Calculated properties

1. copper silver bromide (CuAg3Br4) (P-43m): PBEsol unit cell volume (8 atoms) 215.4 Å³
2. YScAl2N4 (Pmm2): PBEsol cell volume V 85.31 Å³, number of atoms in the cell 8
3. lanthanum yttrium scandium oxide (LaYSc2O6) (P-3m1): r2SCAN unit-cell volume 143.3 Å³, number of atoms in the cell 10, volume per atom 14.33 Å³
4. Bi5NiY4La2SrS2 (R3m): r2SCAN+rVV10 unit cell volume (hexagonal axes) 1294 Å³, number of formula units Z 3
5. In3AsSe2I2 (Imm2): r2SCAN+rVV10 unit-cell volume 532.5 Å³, number of atoms in the cell 16
6. TaTiZnGa (I-4m2): HSE06 cell volume (Z = 2) 125.6 Å³, volume per atom 15.70 Å³
7. Ge4Si5C3 (Cm): OFR2 unit cell volume 448.3 Å³, number of atoms in the cell 24
8. Co2Fe3VP6O24 (P1): r2SCAN+U unit cell volume (36 atoms) 430.6 Å³
9. strontium magnesium zirconium nitride (Sr2MgZr3N6) (C2/m): LDA volume of the conventional unit cell 315.2 Å³, number of atoms in the cell 24, volume per atom 13.13 Å³
10. Ag-Sn-Bi compound AgSnBi (I4mm): PET-OMat-S (machine-learned potential) conventional cell volume (6 atoms) 155.6 Å³
11. B2 ScIr (Pm-3m): r2SCAN+rVV10 unit cell volume 32.82 Å³, number of atoms in the cell 2
12. lanthanum indium telluride (La4InTe3) (I4/mmm): MACE-MPA-0 (machine-learned potential) unit cell volume (16 atoms) 551.7 Å³, volume per atom 34.48 Å³
13. HfZr3O8 (P-4m2): PBEsol unit cell volume 132.5 Å³, number of formula units Z 1
14. francium platinum oxide (FrPtO2) (Cmcm): HISS unit-cell volume 413.1 Å³, number of formula units Z 4
15. SnB2O3F2 (P31m): r2SCAN+rVV10 cell volume 81.76 Å³, number of atoms in the cell 8
16. lithium silver phosphide (Li2AgP) (P63/mmc): r2SCAN unit-cell volume 123.6 Å³, number of atoms in the cell 8
17. CsMgCl3 (R-3m): r2SCAN+rVV10 unit cell volume (hexagonal axes) 1206 Å³, number of atoms in the cell 45, volume per atom 26.80 Å³
18. MgTiN2 (R-3m): MS1 conventional cell volume (hexagonal axes, 12 atoms) 118.1 Å³, volume per atom 9.839 Å³
19. strontium titanium zirconium oxide (Sr2TiZrO6) (P4/mmm): LDA unit cell volume (10 atoms) 127.0 Å³
20. cobalt nickel silicide (Co2NiSi6) (Fmmm): PET-OMAD-S (machine-learned potential) unit-cell volume (36 atoms) 453.3 Å³, volume per atom 12.59 Å³
21. Cs4Sr4AsPBi2 (I4mm): MACE-MPA-0 (machine-learned potential) unit cell volume 1074 Å³, number of atoms in the cell 24
22. magnesium tin phosphide (Mg2SnP2) (P-4m2): BLYP unit cell volume 115.8 Å³, number of atoms in the cell 5, volume per atom 23.15 Å³
23. YbCs2BrCl3 (C2/m): r2SCAN cell volume (14 atoms) 514.7 Å³
24. AsPS4 (C2221): HSE06+D3 unit cell volume 571.9 Å³, number of formula units Z 4, volume per atom 23.83 Å³
25. In2ZnTeSe3 (P1): r2SCAN+rVV10 unit cell volume 199.4 Å³, number of atoms in the cell 7
26. chromium tantalum oxide (CrTa6O16) (Pm): r2SCAN unit cell volume (Z = 1) 270.2 Å³
27. SnSiGeO6 (P2): rigid-ion Morse (force field) unit cell volume 161.9 Å³, number of formula units Z 1, volume per atom 17.99 Å³
28. IrPdZnGa (F-43m): PBEsol unit cell volume (Z = 4) 219.4 Å³
29. Mo (Im-3m): HSEsol cell volume V 30.32 Å³, number of atoms in the cell 2
30. Cd3MgSeTe3 (R3m): SG4 conventional cell volume (hexagonal axes, 24 atoms) 772.4 Å³
31. lanthanum tungsten nitride (LaWN3) (Pna21): r2SCAN+rVV10 unit cell volume 256.6 Å³, number of atoms in the cell 20
32. sodium cadmium zinc fluoride (Na2CdZnF6) (Fm-3m): PET-MAD-S 1.6 (machine-learned potential) unit cell volume 574.7 Å³, number of formula units Z 4